Co$_{2}$PaSiC in Cmcm, orthorhombic was studied in r2SCAN, where its plasma frequency equals 1.74 eV, its rms Fermi velocity equals 1.68 ×10⁵ m/s, its resistivity times mean free path equals 30.0 ×10⁻¹⁶ Ω m², its lowest plasma frequency equals 1.68 eV, its highest plasma frequency equals 1.85 eV and its resistivity times mean free path along best axis equals 28.4 ×10⁻¹⁶ Ω m².